Calculated properties

* SC16 gallium monoarsenide: N12 unit cell volume (Z = 8) 330.3 Å³, volume per atom 20.65 Å³
* elemental sulfur [#12]: PBE+D3(BJ) volume of the unit cell 102.5 Å³, number of atoms in the cell 6
* YScO2(O2) [#8]: r2SCAN meta-GGA unit cell volume (Z = 2) 140.8 Å³
* RbNbS3 [#38]: DFT (PBEsol) unit cell volume (Z = 2) 235.5 Å³
* ScZr2Au3Al3 [#38]: r2SCAN meta-GGA cell volume 332.9 Å³, number of atoms in the cell 18
* InGa2BSb4 [R3m]: HISS cell volume (hexagonal axes) 648.8 Å³, number of atoms in the cell 24
* rock-salt europium sulphide [#225]: r²SCAN+D3 volume of the conventional unit cell 198.6 Å³, number of atoms in the cell 8, volume per atom 24.83 Å³
* Ge3Si5 [Cmm2]: MACE-MPA-0 (machine-learned potential) unit-cell volume 341.8 Å³, number of formula units Z 2, volume per atom 21.36 Å³
* CaIn3 [#221]: r2SCAN meta-GGA unit cell volume (4 atoms) 102.9 Å³
* Re2CrMoO12 [#139]: DFT (PBE) conventional cell volume 423.2 Å³, number of formula units Z 2
* YPt4In [#216]: PET-OMat-S (machine-learned potential) unit cell volume (Z = 4) 446.2 Å³
* YGaO3 [#167]: DFT (PBEsol) cell volume V (hexagonal axes, 30 atoms) 327.4 Å³, volume per atom 10.91 Å³
* YHfGe2 [#31]: r2SCAN meta-GGA conventional cell volume 162.6 Å³, number of atoms in the cell 8, volume per atom 20.32 Å³
* Al4NAs3 [#121]: DFT (PBE) cell volume V (16 atoms) 309.6 Å³, volume per atom 19.35 Å³
* BaSrHfSnO6 [#82]: DFT (PBEsol) unit cell volume (20 atoms) 276.2 Å³
* PtCu3 [Pm-3m]: DFT (PBE) unit-cell volume (4 atoms) 51.84 Å³
* LaLu5IrSe2 [#38]: MACE-MPA-0 (machine-learned potential) cell volume 446.5 Å³, number of atoms in the cell 18, volume per atom 24.81 Å³
* CdGaSbTe [#160]: r²SCAN+rVV10 unit cell volume (hexagonal axes) 376.0 Å³, number of formula units Z 3
* LiNCO [#160]: HSE06 hybrid DFT cell volume (hexagonal axes) 132.6 Å³, number of atoms in the cell 12
* Ca2NiPtN [P4/mmm]: optB88-vdW volume of the unit cell (Z = 1) 87.17 Å³
* Cs2ZnCdAs2 [#115]: DFT (PBEsol) unit cell volume 175.2 Å³, number of formula units Z 1
* Ti6FeRuRh4 [I4/mmm]: HSEsol unit cell volume 335.6 Å³, number of atoms in the cell 24
* CaSn2S3 [P-3m1]: PET-MAD-S 1.6 (machine-learned potential) volume of the conventional unit cell 146.8 Å³, number of atoms in the cell 6
* KZnAs [#194]: r2SCAN meta-GGA volume of the unit cell (6 atoms) 157.4 Å³
* BaSnRu2O6 [#123]: DFT (PBE) unit cell volume (10 atoms) 128.1 Å³
* Zn2SeS [P-4m2]: Stillinger-Weber (force field) unit cell volume (4 atoms) 85.90 Å³, volume per atom 21.48 Å³
* Cs2LiBiCl6 [#225]: r²SCAN+rVV10 unit cell volume (Z = 4) 1158 Å³
* Cr5Si [P-3m1]: DFT (PBEsol) cell volume 66.90 Å³, number of formula units Z 1, volume per atom 11.15 Å³
* TaMo3 [#74]: r2SCAN meta-GGA cell volume 258.4 Å³, number of atoms in the cell 16, volume per atom 16.15 Å³
* CrIr5 [#65]: DFT (PBEsol) cell volume 163.6 Å³, number of formula units Z 2
* Au6LiAg [#65]: HSE06 hybrid DFT volume of the unit cell (16 atoms) 273.7 Å³
* Sr3Co2Ge7 [#65]: r2SCAN meta-GGA unit cell volume 489.8 Å³, number of atoms in the cell 24